DFT results

Calculations on tantalum(110)/hafnium nitride (001) with r2SCAN+rVV10 yield an ideal work of separation of 3.31 J/m², a Wad (capped at 2γ_metal) of 3.31 J/m², a Young–Dupré contact angle of 81 ° and an equilibrium interface separation deq of 2.23 Å.
Calculations on Ga₂GeAs₂ (space group R3m) with r2SCAN yield a magnetic moment per atom of 0.0 μB/atom.
With r2SCAN, we obtain for SnCaTeO₆ (space group P312) (for T = 600 K) a phonon frequency below which 50% of the heat is carried of 78 cm^-1 and a phonon frequency below which 90% of the heat is carried of 196 cm^-1.
Calculations on Pm-3m LiTl(110) on I-42d CuInTe2(110) with r2SCAN+rVV10 with HSE06 band edges (remark: this method failed a lab check: a barrier's change between two metals on one substrate) yield an n-SBH of 0.24 eV and a p-SBH of 0.59 eV.
With PET-OMat-S (machine-learned potential), we obtain for the Ag-Y-Ga compound AgY₄Ga₃ (space group P4/mmm) an average volume per atom of 23 Å3/atom.
Calculations on the La-Ru-Pd compound La₄RuPd₃ (space group Pmm2) with r2SCAN yield an EFG Vzz (Ru) of 6.59 ×10²¹ V/m², a Ru-site field-gradient asymmetry parameter of 0.93, a size of the Ru NMR quadrupolar coupling CQ of 73.3 MHz and a highest nuclear quadrupole resonance frequency of ruthenium of 19.6 MHz.
With r2SCAN, we obtain for the lanthanum bismuth oxide LaBi₅O₉ (space group Cm) an upper bound on the polarization switching barrier of 107 meV atom⁻¹, an upper bound on the polar well depth of 7.2 meV atom⁻¹, an upper bound on the ideal switching field of 76.0 MV/cm and an E_nonpolar − E_polar of 18.0 meV atom⁻¹.
Calculations on X1-Y₂SiO₅ with r2SCAN yield a specific heat c at T = 300 K of 0.509 kJ/(kg K).
Calculations on the cesium aluminum tungsten oxide CsAlW₂O₈ (space group P3̄m1) with r2SCAN yield an in-plane (ab) hole effective mass of 2.6 m0 and a mh* along c of 12 m0.
Calculations on the strontium calcium zinc nitride Sr₂CaZnN (space group P4/mmm) with r2SCAN+rVV10 yield a R(450 nm) of 32 %, a R(550 nm) of 27 %, a R(633 nm) of 20 % and a R(650 nm) of 20 %.
With r2SCAN+rVV10, we obtain for wurtzite-stannite SnHgAg₂S₄ (remark: without LO-TO splitting) a highest Γ-point phonon frequency of 349 cm^-1.
With r2SCAN, we obtain for Y2Mg2Ru (space group I4/mmm) an orbital-resolved DOS at EF for Y 4d (eV⁻¹ per Y atom) of 0.48 and an orbital-resolved DOS at EF for Ru 4d (eV⁻¹ per Ru atom) of 0.38.
Calculations on the rubidium lanthanum selenide RbLaSe₂ (space group R3̄m) (lattice parameters set to RbLaS₂ values) with PBEsol yield an elastic stiffness constant C13 of 43.43 GPa, an elastic stiffness constant C33 of 76.12 GPa, an elastic stiffness constant C44 of 34.95 GPa, a Poisson's ratio (Voigt–Reuss–Hill average) of 0.307, a longitudinal wave speed cL in a polycrystal of 4.068 km/s and a polycrystalline transverse sound velocity of 2.146 km/s.
With RPA+ on r2SCAN's orbitals, we obtain for vacancy-assisted diffusion of substitutional Zr on Ga sites in gallium nitride GaN (-2 charge state) (remark: this method missed its lab check) a migration energy barrier for 3D percolation of 2.71 eV.
With r2SCAN, we obtain for the Pd-Au-Bi compound PdAuBi (space group I4mm) a R(450 nm) of 61 %, a R(550 nm) of 57 %, a R(633 nm) of 55 % and a R(650 nm) of 55 %.
In the lab, CrTiF5 (C2/c) shows a saturation moment per atom of 0.254 μB (spontaneous, extrapolated to 0 K). Calculations on the chromium titanium fluoride CrTiF₅ (space group Immm) with r2SCAN+rVV10 yield a magnetic moment per atom of 0.7 μB/atom.